Simulation summary

LDA predicts that skippenite (Bi2Se2Te) [R-3m] has a unit-cell volume (hexagonal axes) of 434.4 Å³, a number of formula units Z of 3 and a volume per atom of 28.96 Å³.
MACE-MPA-0 (machine-learned potential) gives Ti4IrAu [P4/mmm] a unit-cell volume of 97.32 Å³ and a number of atoms in the cell of 6.
PBE gives PdCrO2 [R-3m] (remark: not the ground state) a unit-cell volume (hexagonal axes, 12 atoms) of 138.7 Å³.
r2SCAN+rVV10 gives Dy2O2IBr [P4mm] a unit-cell volume of 130.9 Å³, a number of formula units Z of 1 and a volume per atom of 21.81 Å³.
PBEsol gives Al4PN3 [P-43m] a unit-cell volume (8 atoms) of 101.0 Å³.
r2SCAN predicts that La2Co2Pb3GeSi2 [C2] has a unit-cell volume (Z = 2) of 435.8 Å³.
r2SCAN predicts that AuSn [Pnma] has a unit-cell volume of 175.9 Å³, a number of formula units Z of 4 and a volume per atom of 21.99 Å³.
PBEsol predicts that MgSn3O4 [P21/m] has a unit-cell volume of 244.9 Å³ and a number of formula units Z of 2.
AM05 predicts that defect chalcopyrite ZnGa2Se4 [I-4] has a unit-cell volume of 336.0 Å³ and a number of formula units Z of 2.
PET-OMat-S (machine-learned potential) predicts that Hf2Ga3 [Cmcm] has a unit-cell volume (Z = 4) of 358.4 Å³.
r2SCAN+rVV10 predicts that Cr(NH2)3 [P63/m] has a unit-cell volume (20 atoms) of 172.2 Å³.
PBEsol gives chromium disilicide (CrSi2) [Fddd] a unit-cell volume (Z = 8) of 279.5 Å³.
r2SCAN gives Sr2ZrTiN4 [P4mm] a unit-cell volume (8 atoms) of 125.7 Å³ and a volume per atom of 15.72 Å³.
EAM (force field) gives Fe2PtNi5 [Pmm2] a unit-cell volume of 180.8 Å³ and a number of atoms in the cell of 16.
r2SCAN predicts that ZnAl2S4 [P1] has a unit-cell volume (7 atoms) of 166.9 Å³.
PBEsol gives InScAl6N8 [P3m1] a unit-cell volume (16 atoms) of 183.9 Å³.